{"formula": "tetragonal neodymium scandium silicide (NdScSi)", "sg": "I4/mmm, #139", "xc": "r2SCAN", "crystallographic density Dx [g/cm^3]": 4.91, "decomposition energy (negative if stable) [meV per atom]": -31, "N(EF) [per eV per atom]": 0.51}
{"formula": "triclinic AsTeS₂", "sg": "P1, #1", "xc": "r2SCAN", "NLO coefficient d_powder [pm/V]": 37.7, "maximum SHG coefficient d for parallel pump and harmonic polarizations [pm/V]": 75.9, "Miller's ratio [pm/V]": 0.119}
{"formula": "rhombohedral NiP₂O₇", "sg": "R3̄, #148", "xc": "r2SCAN+U", "mh (∥ ab) [m0]": 3.8, "hole effective mass along the c axis [m0]": 4.3}
{"formula": "monoclinic Cu₂Ge₃Te₄", "sg": "C2/m, #12", "xc": "r2SCAN + spin-orbit coupling", "spin-orbit-induced spin splitting in the valence band [meV]": 0.00, "k-linear spin-splitting coefficient of the valence band [eV Å]": 0.00, "spin splitting ΔCB [meV]": 0.00, "spin-splitting parameter α of the conduction band [eV Å]": 0.00}
{"formula": "tetragonal indium aluminum arsenide (In₄AlAs₅)", "sg": "I4̄, #82", "xc": "evGW0@r2SCAN", "calculated VBM–CBM gap [eV]": 0.79}
{"formula": "hcp Xe", "xc": "r2SCAN+rVV10", "electric field gradient (EFG) Vzz at xenon nuclei [×10²¹ V/m²]": 0.006, "asymmetry parameter of the electric field gradient at Xe": 0.00, "magnitude of CQ(Xe) [MHz]": 0.017, "highest NQR transition frequency for Xe [MHz]": 0.009}
{"formula": "triclinic Rb₂Sb₂Te₃S", "sg": "P1, #1", "xc": "r2SCAN+rVV10", "mean Bader atomic volume of rubidium [Å³]": 30.3, "mean Bader atomic volume of antimony [Å³]": 31.1, "mean Bader atomic volume of tellurium [Å³]": 49.9, "mean Bader atomic volume of sulfur [Å³]": 35.4}
{"formula": "KAgCuSbS4", "sg": "I-4", "case": "(110) surface", "xc": "r2SCAN+rVV10", "surface energy γ [J/m^2]": 0.47}
{"formula": "monoclinic barium ruthenium oxide (Ba₂Ru₃O₁₀)", "sg": "C2/m, #12", "xc": "r2SCAN", "net magnetization [μB per atom]": 0.00}
{"formula": "rhombohedral gallium aluminum nitride (Ga₂Al₃N₅)", "sg": "R3m, #160", "case": "biaxial ε∥ = -2.4%, (0001) plane", "xc": "r2SCAN", "strain along the (0001) plane normal [%]": 0.929}
{"formula": "hexagonal Sc-Au-In compound ScAuIn", "sg": "P6̄m2, #187", "xc": "LDA", "density of electronic states g(E) within roughly 0.2 eV on either side of the Fermi level [states/eV per atom]": 0.782, "Fermi-surface average of vF [10⁵ m/s]": 4.234}
{"formula": "monoclinic indium tungsten oxide (In₂WO₆)", "sg": "C2/c, #15", "case": "non-spin-polarized", "xc": "r2SCAN", "heat of formation [eV/atom]": -2.04}
{"formula": "trigonal lanthanum bismuth selenide (La₃BiSe₂)", "sg": "P3̄m1, #164", "xc": "r2SCAN+rVV10", "heat of formation [eV/atom]": -1.93}
{"formula": "trigonal SrCu₂GeS₄", "sg": "P3₂21, #154", "xc": "r2SCAN", "C11 [GPa]": 107, "C12 [GPa]": 40.4, "C13 [GPa]": 43.8, "C33 [GPa]": 114, "C44 [GPa]": 32.2, "C14 [GPa]": -1.6}
{"formula": "hexagonal manganese gallium germanide (Mn₆GaGe)", "sg": "P6̄m2, #187", "xc": "r2SCAN", "magnitude of CQ(Ge) [MHz]": 6.98, "highest NQR transition frequency for Ge [MHz]": 1.15}
{"formula": "Gd2SiO5", "sg": "P21/c", "case": "neutral O vacancy, site 4e at 0.4 0.73 0.55, O-rich", "xc": "r2SCAN", "unrelaxed formation energy E_f [eV]": 6.11, "ΔM_tot [μ_B]": 0.0}